Task: estimate the BLYP result for A15 Ti₃Ir (+2% strain along the [001] axis, no transverse cell relaxation).
Answer: density of electronic states g(E) within roughly 0.2 eV on either side of the Fermi level 1.464 states/eV per atom

Task: estimate the HSE06 result for ZrPtCuSn (F4̄3m, no. 216).
Answer: density of electronic states g(E) within roughly 0.2 eV on either side of the Fermi level 0.309 states/eV per atom and mean Fermi speed 7.007 10⁵ m/s

Q: What does HSE06 give for Ta₂NbCN₂ (Pm, no. 6)?
A: The density of electronic states g(E) within roughly 0.2 eV on either side of the Fermi level is 0.166 states/eV per atom.

Task: estimate the PBEsol result for Ti₄CoCu₃ (Pmm2, no. 25).
Answer: density of electronic states g(E) within roughly 0.2 eV on either side of the Fermi level 0.779 states/eV per atom

Task: estimate the PBEsol result for ZrNbAlC (P3̄m1, no. 164).
Answer: density of electronic states g(E) within roughly 0.2 eV on either side of the Fermi level 0.333 states/eV per atom, G_VRH 109.5 GPa, isotropic Young's modulus in the Voigt–Reuss–Hill (VRH) scheme 265.7 GPa, elastic stiffness constant C11 301.9 GPa, elastic stiffness constant C12 77.05 GPa and elastic stiffness constant C13 92.62 GPa

Task: estimate the r2SCAN+SOC result for the (001) surface of Ca3Au4Ge2 (C2/m) (15.9 Å film).
Answer: density of electronic states g(E) within roughly 0.2 eV on either side of the Fermi level 0.441 states/eV per atom

Task: estimate the optB88-vdW result for HfNi₆Sn (P4/mmm, no. 123).
Answer: density of electronic states g(E) within roughly 0.2 eV on either side of the Fermi level 0.379 states/eV per atom

Q: What does PBEsol give for Mn₂IrN (P6̄m2, no. 187)?
A: The density of electronic states g(E) within roughly 0.2 eV on either side of the Fermi level is 1.030 states/eV per atom and the mean Fermi speed is 3.075 10⁵ m/s.

Q: What does PBEsol+SOC give for SrScAg₂ (P4/mmm, no. 123) (remark: doubtful: the average over energy may be far from the value at the Fermi level itself, and can even change the other way)?
A: The density of electronic states g(E) within roughly 0.2 eV on either side of the Fermi level is 0.830 states/eV per atom.

Task: estimate the r²SCAN result for Sc₄Ru₃Co(100) (I4/mmm, no. 139) (6.7 Å thick film).
Answer: density of electronic states g(E) within roughly 0.2 eV on either side of the Fermi level 0.720 states/eV per atom, DOS spin polarization near E_F -9.08 % and largest atomic spin magnetic moment 1.585 Bohr magnetons

Task: estimate the HSE06 result for VNi2Zn (P4/mmm) (on the lattice of VRu2Zn).
Answer: density of electronic states g(E) within roughly 0.2 eV on either side of the Fermi level 0.326 states/eV per atom, DOS spin polarization near E_F 48.25 % and largest atomic spin magnetic moment 1.762 Bohr magnetons

Task: estimate the WC result for HfNbCPb (P3̄m1, no. 164).
Answer: density of electronic states g(E) within roughly 0.2 eV on either side of the Fermi level 0.407 states/eV per atom

Task: estimate the LDA result for rock-salt InSe (Fm-3m) (+1% uniaxial strain along [001]).
Answer: density of electronic states g(E) within roughly 0.2 eV on either side of the Fermi level 0.495 states/eV per atom, mean Fermi speed 8.516 10⁵ m/s, strain energy 0.578 meV per atom and stress along the uniaxial loading direction (positive for tension) 0.648 GPa

Task: estimate the HSE12s result for Sc₃GaC (P6₃/mmc, no. 194) (in the Sc₃GaO lattice) (remark: doubtful).
Answer: density of electronic states g(E) within roughly 0.2 eV on either side of the Fermi level 0.164 states/eV per atom

Task: estimate the LDA result for Nb₃W₅ (C2, no. 5).
Answer: density of electronic states g(E) within roughly 0.2 eV on either side of the Fermi level 0.472 states/eV per atom

Task: estimate the LDA result for BaSrPd₂Zn₂ (P3̄m1, no. 164) (remark: doubtful).
Answer: density of electronic states g(E) within roughly 0.2 eV on either side of the Fermi level 0.472 states/eV per atom